tetragonal La<sub>2</sub>Sc<sub>4</sub>Sn<sub>3</sub>O<sub>2</sub> (lanthanum scandium tin oxide) (space group I4/mmm)
functional: DFT-r2SCAN
net spin moment with SOC: 1.75 μB per formula unit

cubic CuCr<sub>5</sub>Se<sub>8</sub> (copper chromium selenide) (space group F-43m)
functional: DFT-r2SCAN
calculated bandgap: 0.00 eV

rhombohedral TlCaTeI (space group R3m)
functional: r2SCAN+rVV10
volume per atom: 37.2 Å^3/atom

orthorhombic BaInAsO (space group Pmc2<sub>1</sub>)
functional: r2SCAN+rVV10
remark: elastically unstable
stiffness matrix element C<sub>44</sub>: 16.9 GPa
stiffness matrix element C<sub>55</sub>: 8.4 GPa
stiffness matrix element C<sub>66</sub>: -9.3 GPa

tetragonal MgAu<sub>2</sub>F<sub>8</sub> (magnesium gold fluoride) (space group I422)
functional: DFT (LDA)
ΔE<sub>f</sub>: -1.83 eV atom⁻¹

monoclinic Y<sub>5</sub>ScAs<sub>6</sub> (yttrium scandium arsenide) (space group C2/m)
functional: DFT-r2SCAN
volume per atom: 24.0 Å^3/atom

YAg8Al7O16 (space group P-3m1)
functional: r2SCANh
volume per atom: 11.6 Å^3/atom

hexagonal Ba<sub>2</sub>Zn<sub>6</sub>Si<sub>3</sub> (barium zinc silicide) (space group P-62m)
functional: DFT-r2SCAN
mean atoms-in-molecules (AIM) charge on Ba: 1.21 e
mean atoms-in-molecules (AIM) charge on Zn: 0.01 e
mean atoms-in-molecules (AIM) charge on Si: -0.83 e

CaAl2Te4 (space group P4/nbm), F on Te's site, in the growth that favours it most
functional: r2SCAN+rVV10 with HSE06 band edges
defect formation energy at the valence band maximum (q = +1): 0.53 eV
defect formation energy at the valence band maximum (q = 0): 2.17 eV
defect formation energy at the valence band maximum (q = -1): 3.95 eV

cubic Sc-Pd-Cu-Ga compound ScPdCuGa (space group F-43m)
functional: DFT-r2SCAN
intraband plasma frequency: 5.13 eV
square root of the mean-square Fermi velocity: 5.63 ×10⁵ m/s
electrical resistivity times electron MFP: 11.0 ×10⁻¹⁶ Ω m²

trigonal Ti<sub>6</sub>O(0001)/hexagonal MoS<sub>2</sub>(0001) stack
functional: r2SCAN+rVV10 with HSE06 band edges
remark: this method failed a lab check: a barrier's change between two metals on one substrate
E<sub>c</sub> − E<sub>F</sub> at the interface: 0.70 eV
E<sub>F</sub> − E<sub>v</sub> at the interface: 0.75 eV

rhombohedral Fr<sub>2</sub>MgZn<sub>3</sub>F<sub>12</sub> (francium magnesium zinc fluoride) (space group R-3m)
functional: DFT-r2SCAN
principal EFG component V<sub>zz</sub> at the Fr site: -0.06 ×10²¹ V/m²
η<sub>Q</sub>(Fr): 0.00
principal EFG component V<sub>zz</sub> at the Mg site: 0.22 ×10²¹ V/m²
η<sub>Q</sub>(Mg): 0.00
size of the Mg NMR quadrupolar coupling C<sub>Q</sub>: 1.08 MHz
highest-frequency Mg NQR line: 0.324 MHz

Cs2Sc2USe6 (space group C2/m, #12)
functional: r2SCAN+rVV10
absolute local spin moment on U including SOC: 1.84 μ_B

Ca6Ag5Sn (space group Immm)
functional: DFT-r2SCAN
remark: metallic, and in good metals electrons carry most of the heat
B/G: 2.03
speed of sound (longitudinal): 3.74 km s⁻¹
transverse elastic wave velocity v<sub>t</sub>: 2.04 km s⁻¹
average acoustic velocity: 2.28 km s⁻¹
Debye temperature: 230 K
lower limit of lattice thermal conductivity: 0.50 W/m-K

orthorhombic ZrGeTe<sub>4</sub> (space group Cmc2<sub>1</sub>), hole carriers
functional: HSE06+SOC
maximum PF/τ at 300 K with a Seebeck coefficient of at least 100 μV/K in magnitude: 2.4 ×10¹⁰ W/(m K² s)
maximum PF/τ at 600 K with a Seebeck coefficient of at least 100 μV/K in magnitude: 13 ×10¹⁰ W/(m K² s)

tetragonal Ti<sub>2</sub>MnSi<sub>2</sub> (titanium manganese silicide) (space group P4/mbm)
functional: DFT-r2SCAN
Ti 3d partial density of states at the Fermi level per eV per Ti atom: 0.78
Mn 3d partial density of states at the Fermi level per eV per Mn atom: 0.43
Si 3p partial density of states at the Fermi level per eV per Si atom: 0.12

tetragonal Ti-Co-Ru-Zn compound TiCoRuZn (space group P4mm)
functional: DFT-r2SCAN
CIE 1976 lightness: 78
CIE 1976 a* coordinate: 1
CIELAB b*: -3
C*<sub>ab</sub>: 3

rhombohedral Y<sub>2</sub>AgF<sub>7</sub> (yttrium silver fluoride) (space group R-3m)
functional: DFT-r2SCAN
Ag phonon band center: 79 cm-1
Y phonon band center: 192 cm-1
F phonon band center: 268 cm-1

amorphous Ta<sub>2</sub>O<sub>5</sub>/La<sub>2</sub>O<sub>3</sub>-doped TiO<sub>2</sub> (14.7 mol% Ta<sub>2</sub>O<sub>5</sub> and 8 mol% La<sub>2</sub>O<sub>3</sub>)
functional: r2SCAN+rVV10
remark: a learned potential made the glass
material density: 5.51 g/cm³

triclinic Mn-Co-Pt-Ni compound MnCoPt<sub>4</sub>Ni<sub>8</sub> (space group P-1)
functional: DFT-r2SCAN
magnetic moment per atom: 0.95 μB/atom

tetragonal Sc-Ni-Cu compound Sc<sub>2</sub>Ni<sub>2</sub>Cu (space group P4/mbm)
functional: DFT-r2SCAN
volume per atom: 15.4 Å^3/atom

NbNiPt5 (space group P4/mmm)
functional: DFT-r2SCAN
stiffness matrix element C<sub>11</sub>: 342 GPa
stiffness matrix element C<sub>12</sub>: 177 GPa
stiffness matrix element C<sub>13</sub>: 193 GPa
stiffness matrix element C<sub>33</sub>: 281 GPa
stiffness matrix element C<sub>44</sub>: 127 GPa
stiffness matrix element C<sub>66</sub>: 121 GPa

trigonal Ca<sub>2</sub>MnO<sub>3</sub> (calcium manganese oxide) (space group P-3m1)
functional: DFT-r2SCAN
magnetic moment per atom: 0.83 μB/atom

monoclinic monocalcium aluminate (CaAl<sub>2</sub>O<sub>4</sub>) (space group P2<sub>1</sub>/m), phosphorus incorporated on the oxygen sublattice (P<sub>O</sub>) (site 2 of 4), P doping level: 12.5%
functional: r2SCAN+D4
remark: doubtful: the moment doesn't fit the electron count, so bands are partly filled on this k-mesh
M<sub>tot</sub> per cell: 0.657 μ_B
maximum local spin moment: 0.232 μ_B